Simulation summary

With HSE06+D3(BJ), we obtain for TiAsSe4 (P2/m) a N(E) within ~0.2 eV of E_F of 0.305 states/eV per atom.

With GGA-PBEsol, we obtain for vanadium tungsten manganese germanide (VWMnGe) (#216) (remark: not the ground state; doubtful) a N(E) within ~0.2 eV of E_F of 0.832 states/eV per atom and a mean Fermi velocity ⟨v_F⟩ of 3.149 10⁵ m/s.